DFT results

Zn$_{2}$Mn(PO$_{4}$)$_{2}$ (No. 14) (evaluated at temperature T = 300 K) was studied in r²SCAN+U, where its κ$_{L}$ along a equals 2.3 W/(m K), its κ$_{L}$ along b equals 1.6 W/(m K) and its lattice thermal conductivity along the c axis equals 2.2 W/(m K).